a film of In(101) on YP(100), fit 2 was studied in r²SCAN+rVV10, where its work of interfacial separation equals 0.921 J m-2, its shortest interatomic distance across the interface equals 2.71 Å and its interfacial contact potential equals -0.00640 eV.
C<sub>10</sub>H<sub>18</sub>Cl<sub>2</sub>CoN<sub>6</sub> (P-1) was studied in r²SCAN+rVV10, where its effective hole mass along a direction 4° from the a axis equals 15 m_e and its m<sub>h</sub>* (11° from b*) equals 37 m_e.
Within r²SCAN+rVV10 with HSE06 band edges, a F-for-Se substitution (FSe) in TeSe<sub>5</sub> (C2) (Wyckoff position 4c at (0.11, 0.62, 0.82), growth conditions giving the defect its lowest formation energy) is found to have a defect formation energy at mid-gap of 1.27 eV.
HgGa<sub>4</sub>As<sub>4</sub>S (R3m) was studied in MACE-MPA-0 (machine-learned potential), where its lowest zone-center optical phonon frequency (negative if imaginary) equals 22.70 1/cm.
Pb<sub>2</sub>STe (Cmmm) was studied in PET-OMat-S (machine-learned potential), where its E − E(I41/amd ordering) equals -20.74 meV/atom.
Within GGA-PBEsol, CdZrSi<sub>2</sub>O<sub>7</sub> (C2) ([100] axis strained uniaxially by -1.5%) is found to have a conduction-band effective mass of 0.53 m_e.
Within r²SCAN + spin-orbit coupling, intermetallic ScCoCuIn (F-43m) is found to have a m<sub>orb</sub>(Co) for M ∥ c of 0.065 Bohr magnetons and a m<sub>orb</sub>(Co) for M ∥ a of 0.066 Bohr magnetons.
HfSn<sub>3</sub>S<sub>7</sub>Se (P3m1) was studied in rVV10 (remark: without LO-TO splitting), where its highest-frequency Γ mode without LO–TO splitting equals 330 1/cm.
Within GGA-PBEsol, WCu2Al (P4/mmm) is found to have an elastic stiffness constant C<sub>13</sub> of 164.6 GPa, an elastic stiffness constant C<sub>33</sub> of 205.3 GPa, an elastic stiffness constant C<sub>44</sub> of 154.7 GPa, a ν<sub>VRH</sub> of 0.302, a polycrystalline P-wave velocity of 5.335 km s⁻¹ and a transverse elastic wave velocity in the polycrystal of 2.842 km s⁻¹.
Bi on Si's site in amorphous Si3N4 (mean over sites) was studied in HSE (remark: this method failed its lab check in oxides; a learned potential made the glass; the carrier often lies away from the defect), where its E(-1/-2) - E<sub>VBM</sub> equals 3.46 eV and its E<sub>CBM</sub> - E(-1/-2) equals 0.75 eV.
A freestanding sheet of In<sub>2</sub>Ga<sub>2</sub>S<sub>3</sub>Se (Cm) (2L) was studied in PET-MAD-S 1.6+D3(BJ) (machine-learned potential), where its cleavage energy E<sub>cl</sub> equals 0.33 J m-2.
the yttrium bismuth selenide Y<sub>4</sub>Bi<sub>3</sub>Se (Cmmm) was studied in r²SCAN+rVV10, where its plasma energy equals 3.46 eV, its root-mean-square Fermi velocity equals 7.24 ×10⁵ m/s, its ρ·λ equals 29.8 ×10⁻¹⁶ Ω m², its plasma frequency along the direction where it is lowest equals 3.40 eV, its maximum Drude plasma frequency equals 3.53 eV and its ρλ product along the best axis equals 28.8 ×10⁻¹⁶ Ω m².
Within r²SCAN, KCd<sub>2</sub>IO<sub>6</sub> (R3) is found to have a mean Bader atomic volume of potassium of 17.1 Å³, a mean Bader atomic volume of cadmium of 15.8 Å³, a mean Bader atomic volume of iodine of 8.7 Å³ and a mean Bader atomic volume of oxygen of 14.3 Å³.
Within r²SCAN+rVV10, the calcium yttrium uranium arsenide Ca<sub>3</sub>Y<sub>2</sub>UAs<sub>6</sub> (C2/m) is found to have a number of 4d electrons per yttrium atom in filled states of 1.9, a number of 6d electrons per uranium atom in filled states of 3.0, a number of 5f electrons per uranium atom in filled states of 2.7, an occupied U 5f band centre relative to the VBM of -0.58 eV, a number of 4s electrons per arsenic atom in filled states of 1.6 and an occupied As 4s band centre relative to the VBM of -9.45 eV.
Within r²SCAN, Ca3Au2Ge3 (Cmcm) is found to have a volume-normalised absorption cross-section of a small spherical particle in water over 400–700 nm of 14 μm²/μm³ and a volume-normalised absorption cross-section of a small spherical particle in water over 700–1350 nm of 7.2 μm²/μm³.
Within r²SCAN, LiMg4PdAu2 (R-3m) is found to have a main component V<sub>zz</sub> of the EFG tensor at Li of 0.01 ×10²¹ V/m² and a η of the EFG at Pd of 0.00.
CaCl2-type calcium bromide was studied in r²SCAN+rVV10, where its dE_g/dP equals -74.3 meV/GPa, its theoretical band gap volume deformation potential equals 1.90 eV, its theoretical direct band gap deformation potential ∂E<sub>g</sub>,dir/∂ln V equals 1.90 eV and its bulk modulus (K) equals 25.5 GPa.
the calcium holmium uranium oxide Ca<sub>2</sub>HoUO<sub>6</sub> (R3) was studied in HSE (remark: 4f levels left out), where its theoretical E<sub>gap</sub> equals 4.06 eV.
intermetallic IrInSn (F-43m) was studied in r²SCAN, where its net magnetization equals 0.00 μB per atom.
Within G0W0+BSE, delafossite AgScO<sub>2</sub> (R-3m) is found to have a binding energy E<sub>b</sub> of the lowest-energy direct exciton of 0.355 eV, a lowest bright exciton energy of 3.809 eV and a n<sub>BSE</sub>(589 nm) of 2.481.
Within rVV10, a nanosheet of Mo2ReSe8W (Pm, No. 6) (2 layers) is found to have a cleavage energy E<sub>cl</sub> of 0.52 J m-2.
a Na(110) coating on VB(101) (CrB structure) was studied in r²SCAN+rVV10, where its work of separation (WoS) equals 1.32 J m-2, its work of adhesion (limited to the metal's work of cohesion) equals 0.53 J m-2, its contact angle θ equals 0 degrees and its interfacial distance equals 2.22 Å.
monoclinic lithium indium phosphate was studied in r²SCAN, where its energy above the convex hull equals 7 meV/atom, its crystal binding energy relative to isolated atoms equals 5.07 eV atom⁻¹ and its ρ<sub>calc</sub> equals 3.80 g/cc. In the lab, it shows a density of 3.78 g/cm³ (β, monoclinic high-temperature modification, calculated from lattice parameters).
Ca<sub>2</sub>LaSbO<sub>6</sub> (Pc) was studied in r²SCAN, where its average volume per atom equals 13.7 A^3/atom.
Within HSE, a (11-20) slab of intermetallic Ni<sub>2</sub>CuAl<sub>2</sub> (R3m) (6.7 Å thick) is found to have a D(E) averaged from about 0.2 eV below to about 0.2 eV above E<sub>F</sub> of 0.374 states/eV per atom.
SnGeSe<sub>2</sub> (Pmn2<sub>1</sub>) (300 K) was studied in r²SCAN+rVV10, where its phonon frequency at 50% of cumulative κ<sub>lat</sub> (grain size 100 nm) equals 51 1/cm and its phonon frequency at 90% of cumulative κ<sub>lat</sub> (grain size 100 nm) equals 111 1/cm.
Within r²SCAN+rVV10, Cs4ScNp3S8 (R-3m) is found to have a number of 5p electrons per cesium atom in filled states of 5.9, an occupied Cs 5p band centre relative to the VBM of -9.96 eV, a number of 3d electrons per scandium atom in filled states of 1.5, a number of 6d electrons per neptunium atom in filled states of 1.9, a number of 5f electrons per neptunium atom in filled states of 4.2 and an occupied Np 5f band centre relative to the VBM of -0.74 eV.
Within r²SCAN, intermetallic Ta<sub>6</sub>MoPd (I4/mmm) is found to have an incompressibility of 219 GPa.
the vanadium aluminum carbide V<sub>3</sub>Al<sub>2</sub>C (P4<sub>1</sub>32) was studied in r²SCAN, where its formation energy from the elements equals -0.47 eV atom⁻¹.
La2MnGaO6 (P21/c) was studied in r²SCAN+U, where its incompressibility equals 161 GPa.
WP (Fm-3m) was studied in HSE (remark: doubtful: it includes the strain energy of another functional's geometry), where its energy relative to the Pnma phase equals 938.9 meV/atom.
Ba<sub>4</sub>PI<sub>3</sub> (Cmmm) was studied in r²SCAN+rVV10, where its optical reflectivity R at 450 nm equals 13 %, its optical reflectivity R at 550 nm equals 11 %, its optical reflectivity R at 633 nm equals 4 % and its optical reflectivity R at 650 nm equals 3 %.